DFT results

| Formula | Space group | System | Functional | Remark | Result | experiment |
|---|---|---|---|---|---|---|
| Zr2NbIr2 | Immm, No. 71 | - | PET-OMat-S (machine-learned potential) | - | lowest optical phonon at the zone centre (negative if imaginary) 73.06 cm⁻¹ | - |
| NaCl2F8 | C2/c, No. 15 | - | r2SCAN shifted to the HSE06 gap | - | calculated onset above band gap 0.06 eV; onset of direct absorption at 10 per μm 1.35 eV; direct absorption at 589 nm 0.42 per μm; efficiency of an ideal solar cell 0.5 μm thick by direct absorption 19.2 % | - |
| Cr3Ga4 | C2/m | - | DFT-r2SCAN | - | shear modulus 57.9 GPa; Young's modulus 138 GPa; Poisson ratio 0.19; density 6.66 g/cm³; hydrostatic bulk modulus 74.7 GPa; universal anisotropy index 0.16 | density 7.01 g/cm³ (Fe3Ga4 type, monoclinic, direct density measurement) |
| CrB-type vanadium monoboride (130) surface | - | - | DFT-r2SCAN | - | work function 4.7 eV | - |
| AgRhF4 | Cmmm, No. 65 | - | DFT-r2SCAN | - | calculated band gap 1.1 eV | - |
| Sr2ScSbO6 | P21/c | Sc vacancy | DFT-HSE06 | - | transition level below conduction band (+3/+1) 4.74 eV | - |
| luzonite-type In3GaAs4 | P-43m | at 600 K | r2SCAN+rVV10 | - | cubic forces at classical thermal displacements percent of harmonic 25; four phonon percent of heat carrying phonons scattering 25; tunnelling percent of conductivity 2 | - |
| dysprosium oxysulfate | C2/c, No. 15 | - | DFT-r2SCAN | - | strongest infrared line 1049 cm-1; strongest infrared line's intensity 963 km/mol; total infrared intensity 6529 km/mol; highest polar longitudinal frequency 1240 cm-1 | - |
| V0.25Ti0.75O2 | Pmma, No. 51 | random-alloy phase | r2SCAN+U | - | mixing energy 9.5 meV/atom; interaction parameter 0.153 eV per shared site; net spin moment 0.08 μB/atom; density 4.33 g/cm³; volume above Vegard's law 0.1 % | - |
| C5H5NOS | Pna21, No. 33 | - | r2SCAN+rVV10 | - | mean Bader charge (C) 0.34 e; mean Bader charge (H) 0.09 e; mean Bader charge (O) -1.19 e; mean Bader charge (N) -1.27 e; mean Bader charge (S) 0.31 e | - |
| ATO-type aluminium orthophosphate (10-10) surface | - | top layer O (out of 4 O), then AlPO, O, 3 O (out of 4 O) and AlPO3 | DFT-r2SCAN | - | calculated gap at face 2.71 eV | - |
| W2CoRh | P1, No. 1 | - | DFT-r2SCAN | - | volume 14 Å³/atom | - |
| D019 Mn3Ge | - | - | DFT-r2SCAN | - | magnetisation with spins free to turn 0.00 T; lead of the lowest order, collinear or not, over parallel spins 201 meV per magnetic atom | - |
| Ge3Si13 | P1 | - | DFT-r2SCAN | - | bulk modulus 92 GPa | - |
| V3Mn2ReCo3Pt3 | P-1 | -1.5% biaxial strain in the (100) plane | DFT-r2SCAN | doubtful | volume 13 Å³/atom | - |
| C12H16CaK2N12O16 | C2/m, No. 12 | antisite calcium on the potassium sublattice (CaK) | r2SCAN+rVV10 with HSE06 band edges | further charges may be stable | emission width at 300 K (hole capture at charge 0) 1.12 eV | - |